r²SCAN linear response, mean field gives CuFe2S3 [Cc] a linear-response MFA antiferromagnetic transition temperature T_N of 1419 K.